DFT results

formula  symmetry  functional  result
silver jarosite (AgFe$_{3}$(SO$_{4}$)$_{2}$(OH)$_{6}$)  -  r²SCAN+U  hole effective mass in the ab plane 28 m_e; m$_{h}$* along c 9.7 m_e
Rb$_{2}$AuF$_{6}$  C2/m  r2SCAN  hole effective mass along b 24 m_e
Na3In3SnS8  R-3m  r2SCAN  hole effective mass in the ab plane 0.65 m_e; m$_{h}$* along c 12 m_e
KCaPS4  P21/m  r²SCAN+rVV10  hole effective mass along b 0.55 m_e; m$_{h}$* along c 4.8 m_e; effective mass of holes normal to the (100) plane 10 m_e